Computed values

We ran HSE06+SOC on n-type conduction in tetragonal ZnHfN2 in I-42d and found that its highest power factor over relaxation time (with a coefficient of at least 100 microvolt per K, 600 K) is 9.3 ×10¹⁰ W/(m K² s) and its highest power factor over relaxation time (with a coefficient of at least 100 microvolt per K, 900 K) is 21 ×10¹⁰ W/(m K² s).